First-principles data

compound, space group, theory, E above hull [meV/atom], E_coh [eV/atom], volumetric mass density [g/cc], formation enthalpy with spin-orbit coupling [eV/atom]
Zn2WMoN4, "P-6m2, no. 187", DFT (r2SCAN), 51, 4.88, 9.88, -0.405